Calculated properties

DFT (PBE) gives Sn4PdNi3Zr4 [P-43m, No. 215] a conventional cell volume (Z = 1) of 240.0 Å³. revPBE+D3 gives Na2Ga2GeS6 [Fdd2] a cell volume V (88 atoms) of 1990 Å³ and a volume per atom of 22.61 Å³. PBE+D3(BJ) predicts that SiTe2 [P-3m1] has a unit cell volume (Z = 1) of 78.89 Å³ and a volume per atom of 26.30 Å³. DFT (PBE) predicts that NiRuSi [F-43m, No. 216] has a volume of the conventional unit cell of 167.8 Å³ and a number of formula units Z of 4. r2SCAN+U predicts that Ti3FeRbO8 [Cm, No. 8] has a unit cell volume of 310.7 Å³ and a number of formula units Z of 2. r2SCAN meta-GGA predicts that Mn3La4O12 [C2/m, No. 12] has a unit cell volume (38 atoms) of 453.3 Å³. r2SCAN+D3(BJ)-ATM+SOC gives Zn2Au2CaSr [P-3m1, No. 164] a unit-cell volume of 136.6 Å³ and a number of formula units Z of 1. SevenNet-0 (machine-learned potential) predicts that InLi2KF6 [R-3, No. 148] has a unit cell volume (hexagonal axes, Z = 3) of 468.4 Å³. PBE+D3(BJ) predicts that In4Se3S [R3m, No. 160] has a unit cell volume (hexagonal axes) of 684.9 Å³ and a number of formula units Z of 3. r2SCAN+D3(BJ) gives ScLaI2Br2 [Pm, No. 6] a cell volume V of 202.1 Å³ and a number of formula units Z of 1. r2SCAN meta-GGA predicts that Cu2Zr9P4 [P4/mbm, No. 127] has a volume of the unit cell of 541.5 Å³ and a number of atoms in the cell of 30. r2SCAN+rVV10 gives AuNpCl6 [P-1] a volume of the unit cell of 219.2 Å³, a number of atoms in the cell of 8 and a volume per atom of 27.40 Å³.